First-principles data

[r²SCAN with HSE06 band edges] monoclinic gallium oxide, silicon substitutional on gallium, Wyckoff position 4i (0.09, 0, 0.29), at the chemical potential limit that most favours the defect: formation energy with Fermi level at valence band top (charge +1) = -3.25 eV, formation energy with Fermi level at valence band top (charge 0) = 0.90 eV
[r²SCAN with HSE06 band edges] CdCu₂SiSe₂S₂ (space group No. 5), hydrogen in an interstitial position, in the growth limit that most favours this defect: formation energy with Fermi level at valence band top (charge +1) = 0.90 eV, formation energy with Fermi level at valence band top (charge -1) = 2.97 eV
[r²SCAN with HSE06 band edges] gamma-yttrium disilicate, interstitial oxygen, in the growth limit that most favours this defect: formation energy with Fermi level at valence band top (charge +2) = 0.52 eV, formation energy with Fermi level at valence band top (charge +1) = 1.32 eV, formation energy with Fermi level at valence band top (charge 0) = 2.25 eV, formation energy with Fermi level at valence band top (charge -1) = 5.21 eV, formation energy with Fermi level at valence band top (charge -2) = 7.94 eV
[r²SCAN+rVV10 with HSE06 band edges] Cu₂Ba₃Cs₂Sb₂S₁₀ (space group No. 12), sulfur monovacancy, Wyckoff 8j, (x, y, z) = (0.06, 0.14, 0.74), defect E_f minimized over growth conditions (remark: further charges may be stable; From another starting structure this defect rearranged the whole cell, so a lower form exists, its energies are upper limits, and its levels may be wrong): formation energy with Fermi level at valence band top (charge +1) = 0.32 eV, formation energy with Fermi level at valence band top (charge 0) = 0.22 eV
[r²SCAN+rVV10 with HSE06 band edges] In₃CuP₂Te₂ (space group No. 115), antisite indium on the copper sublattice, in the growth limit that most favours this defect (remark: further charges may be stable): formation energy with Fermi level at valence band top (charge +2) = -0.04 eV, formation energy with Fermi level at valence band top (charge +1) = 0.74 eV, formation energy with Fermi level at valence band top (charge 0) = 1.53 eV
[r²SCAN with HSE06 band edges] Hf₂Al₂Ca₂O₉ (space group No. 60), antisite hafnium on the calcium sublattice, in the growth limit that most favours this defect: formation energy with Fermi level at valence band top (charge +2) = -7.76 eV, formation energy with Fermi level at valence band top (charge +1) = -2.42 eV, formation energy with Fermi level at valence band top (charge 0) = 3.20 eV, formation energy with Fermi level at valence band top (charge -1) = 8.93 eV, formation energy with Fermi level at valence band top (charge -2) = 15.51 eV
[r²SCAN with HSE06 band edges] spinel magnesium orthogermanate, aluminum substitutional on germanium, in the growth limit that most favours this defect (remark: further charges may be stable): formation energy with Fermi level at valence band top (charge -1) = 3.36 eV
[r²SCAN with HSE06 band edges] InAl2P3 (space group Cc), Al on In's site, in the growth that favours it most: formation energy with Fermi level at valence band top (charge 0) = 0.09 eV
[r²SCAN with HSE06 band edges] wurtz-stannite CdLi₂SiS₄, hydrogen in an interstitial position, in the growth limit that most favours this defect: formation energy with Fermi level at valence band top (charge +1) = -0.35 eV, formation energy with Fermi level at valence band top (charge -1) = 4.75 eV
[r²SCAN with HSE06 band edges] KSi₂P₃ (space group No. 15), germanium substitutional on phosphorus, 8f (0.13, 0.19, 0.32), growth conditions giving the lowest defect formation energy: formation energy with Fermi level at valence band top (charge +1) = 0.79 eV, formation energy with Fermi level at valence band top (charge 0) = 1.18 eV, formation energy with Fermi level at valence band top (charge -1) = 2.16 eV
[r²SCAN with HSE06 band edges] La₄SiO₈ (space group No. 62), oxygen monovacancy, defect on 8d at 0.0, 0.51, 0.26, under the growth conditions where it forms most easily: formation energy with Fermi level at valence band top (charge +2) = -6.61 eV, formation energy with Fermi level at valence band top (charge +1) = -2.80 eV, formation energy with Fermi level at valence band top (charge 0) = 1.88 eV, formation energy with Fermi level at valence band top (charge -1) = 6.73 eV, formation energy with Fermi level at valence band top (charge -2) = 12.14 eV
[r²SCAN with HSE06 band edges] TaIrO₄ (space group No. 109), iridium monovacancy, in the growth limit that most favours this defect (remark: further charges may be stable; The perfect crystal gains by a distortion that a defect or a carrier set off in another calculation, so it is probably unstable at 0 K, and these numbers are for the undistorted form): formation energy with Fermi level at valence band top (charge -3) = 2.46 eV
[r²SCAN+rVV10 with HSE06 band edges] 3R-tungsten diselenide, fluorine substitutional on selenium, at (0, 0, 0.25) on Wyckoff site 3a, growth optimized to form this defect: formation energy with Fermi level at valence band top (charge +1) = 1.15 eV, formation energy with Fermi level at valence band top (charge 0) = 1.99 eV, formation energy with Fermi level at valence band top (charge -1) = 3.25 eV, formation energy with Fermi level at valence band top (charge -2) = 5.01 eV, formation energy with Fermi level at valence band top (charge -3) = 6.98 eV
[r²SCAN with HSE06 band edges] kesterite-type copper magnesium tin selenide, copper monovacancy, 2c site (0, 0.5, 0.25), most favorable growth conditions for this defect: formation energy with Fermi level at valence band top (charge 0) = 0.87 eV, formation energy with Fermi level at valence band top (charge -1) = 0.92 eV
[r²SCAN with HSE06 band edges] calcium stannate (CaSnO₃) (space group No. 62), chlorine substitutional on oxygen, 4c site (0.46, 0.25, 0.6), most favorable growth conditions for this defect (remark: further charges may be stable): formation energy with Fermi level at valence band top (charge 0) = 3.56 eV
[r²SCAN with HSE06 band edges] yttrium molybdate (Y₂Mo₃O₁₂) (space group No. 32), oxygen monovacancy, 4c site (0.01, 0.37, 0.43), most favorable growth conditions for this defect (remark: further charges may be stable): formation energy with Fermi level at valence band top (charge +2) = -4.09 eV, formation energy with Fermi level at valence band top (charge +1) = -1.19 eV, formation energy with Fermi level at valence band top (charge 0) = 3.00 eV